DFT results

formula, space group, functional, PDOS(EF) of iron 3d orbitals per eV per atom of Fe, PDOS(EF) of chromium 3d orbitals per eV per atom of Cr, PDOS(EF) of fluorine 2p orbitals per eV per atom of F
FeCr4F12, Immm, r2SCAN+U, 0.024, 0.69, 0.034